Calculations on rhombohedral thallium(I) oxide (Tl$_{2}$O) (R$\bar{3}$m) with HSE06+SOC yield a Seebeck tensor component S$_{aa}$ at 600 K without doping of -258 μV/K, a Seebeck tensor component S$_{aa}$ at 900 K without doping of -231 μV/K, a Seebeck tensor component S$_{cc}$ at 600 K without doping of -14 μV/K and a Seebeck tensor component S$_{cc}$ at 900 K without doping of 64 μV/K. With r2SCAN+rVV10, we obtain for rhombohedral Y$_{8}$SeS$_{3}$ (R$\bar{3}$m) a modulus of rigidity of 27.8 GPa, an E of 72.8 GPa, a Poisson's ratio ν of 0.31, a D$_{calc}$ of 4.67 g cm⁻³, a bulk modulus B of 63.9 GPa and an elastic anisotropy index Aᵁ of 0.43. With r2SCAN+rVV10, we obtain for cubic MgInBi (F$\bar{4}$3m) an orbital-resolved DOS at E$_{F}$ for In 5s (eV⁻¹ per In atom) of 0.004, an orbital-resolved DOS at E$_{F}$ for In 5p (eV⁻¹ per In atom) of 0.028, an orbital-resolved DOS at E$_{F}$ for Bi 6s (eV⁻¹ per Bi atom) of 0.004 and an orbital-resolved DOS at E$_{F}$ for Bi 6p (eV⁻¹ per Bi atom) of 0.009. Calculations on substitutional Zn on the Ga site at the InAs/GaSb(001) interface (areal density 1.33 × 10¹⁴ cm⁻²) with hybrid DFT (HSE06) yield an energy to transfer the dopant from the GaSb interior to the interface of -0.04 eV. With r2SCAN+rVV10 with HSE06 band edges, we obtain for vanadium substituting for Ge in triclinic Ge$_{4}$Se$_{3}$S (P$\bar{1}$) (2i site at (0.24, 0.62, 0.62), under the growth conditions most favorable for the defect) a formation energy with the Fermi level at midgap of 1.41 eV. With DFT (r2SCAN), we obtain for TlNbO4 (P2/c) an E above hull of 0.0 meV atom⁻¹, an E$_{coh}$ of 5.35 eV/atom, a D$_{calc}$ of 7.80 g cm⁻³ and a formation energy E$_{f}$ calculated with spin–orbit coupling (SOC) of -2.022 eV/atom. Calculations on MgZn5Ga8 (I-4) with DFT (r2SCAN) yield an elastic modulus c$_{11}$ of 101 GPa, an elastic modulus c$_{12}$ of 39.1 GPa, an elastic modulus c$_{13}$ of 41.7 GPa, an elastic modulus c$_{33}$ of 106 GPa and an elastic modulus c$_{66}$ of 22.7 GPa. With hybrid DFT (HSE06), we obtain for tetragonal KCrBrCl$_{2}$ (P4/mmm) a calculated bandgap E$_{g}$ for a single spin orientation of 5.47 eV.